Computed values

La3In on CdS(000-1); r²SCAN; specific interface energy γi -3.74 J m⁻²
AsCdSbSn (I212121); r²SCAN+rVV10; CIELAB lightness L* 67; CIELAB a* (+ red, − green) 3; CIELAB yellow-blue coordinate b* -2; C*ab 4
Bi2GeS4 (R-3m), Bi vacancy; r²SCAN+rVV10 with HSE06 band edges (remark: further charges may be stable; By its imaginary polar vibration the perfect crystal would distort at 0 K, and these numbers are for the undistorted form); (+3/-3) thermodynamic transition level above the valence band edge 0.35 eV; (+3/-3) thermodynamic transition level below the conduction band edge 0.87 eV
BaPdS2 (Cmcm); r²SCAN + SOC; spin splitting ΔEVB 0.00 meV; k-linear spin-splitting coefficient of the valence band 0.00 eV Å; conduction-band spin splitting Δc 0.00 meV; conduction-band spin-splitting constant α 0.00 eV Å
Br10KLiSn4 (I422); MACE-MPA-0 (machine-learned potential) (remark: without LO-TO splitting); highest-frequency Γ mode without LO–TO splitting 178 cm⁻¹
Ho6CoTe2 (P-62m), neutral Ho vacancy, site 3f at 0.4 0 0, Ho-rich; r²SCAN+rVV10; unrelaxed E_form 1.88 eV
BiSn3Te2 (P-3m1); r²SCAN+rVV10; ratio of the two largest principal plasma energies (smaller/larger) 1; solar absorptivity of a planar surface 34 %; visible light transmittance of a film 10 nm thick 20 %; plasmonic quality factor −ε1/ε2 at 633 nm 0.50; optical reflectance for 633 nm light 68 %; polarization-dependent reflectance difference (633 nm) 5 points
periclase (magnesium oxide), lithium substituting for magnesium complexed with a magnesium vacancy; HSE06; binding energy of the complex (EF = Ev + Eg/2, energy released on pairing) -0.92 eV; binding energy of the complex (n-type limit, EF = Ec, energy released on pairing) -0.92 eV; binding energy of the complex (neutral defects, energy released on pairing) 1.23 eV